Computed values

## AuZn11In (C2/m)
r2SCAN results
interband ε2 (3 eV): 8.1
interband ε2 (5 eV): 1.9

## rhombohedral PuZrAs2 (#166)
r2SCAN results
interband ε2 (0.5 eV): 25
interband ε2 (0.75 eV): 37
interband ε2 (1 eV): 50
interband ε2 (1.25 eV): 28
interband ε2 (1.5 eV): 19
interband ε2 (2 eV): 13

## tetragonal LuAg2 (#139)
r2SCAN results
interband ε2 (0.5 eV): 14
interband ε2 (0.75 eV): 11
interband ε2 (1 eV): 11
interband ε2 (1.25 eV): 20
interband ε2 (1.5 eV): 17
interband ε2 (2 eV): 12

## orthorhombic PtAl3 (#63)
r2SCAN results
interband ε2 (0.5 eV): 29
interband ε2 (0.75 eV): 34
interband ε2 (1 eV): 26
interband ε2 (1.25 eV): 30
interband ε2 (1.5 eV): 35
interband ε2 (2 eV): 23

## tetragonal CaPd2Ag (#123)
r2SCAN results
interband ε2 (0.5 eV): 0.00
interband ε2 (0.75 eV): 0.04
interband ε2 (1 eV): 7.5
interband ε2 (1.25 eV): 14
interband ε2 (1.5 eV): 24
interband ε2 (2 eV): 14

## tetragonal Ti2RuZn (#123)
r2SCAN results
interband ε2 (0.5 eV): 15
interband ε2 (0.75 eV): 31
interband ε2 (1 eV): 41
interband ε2 (1.25 eV): 37
interband ε2 (1.5 eV): 32
interband ε2 (2 eV): 27

## orthorhombic Ca2Rh5B4 (#69)
r2SCAN results
interband ε2 (0.5 eV): 28
interband ε2 (0.75 eV): 24
interband ε2 (1 eV): 18
interband ε2 (1.25 eV): 21
interband ε2 (1.5 eV): 25
interband ε2 (2 eV): 17

## trigonal ordered Mg0.5Zn0.5RhGa (#164)
r2SCAN results
interband ε2 (0.5 eV): 47
interband ε2 (0.75 eV): 31
interband ε2 (1 eV): 20
interband ε2 (1.25 eV): 13
interband ε2 (1.5 eV): 9.6
interband ε2 (2 eV): 11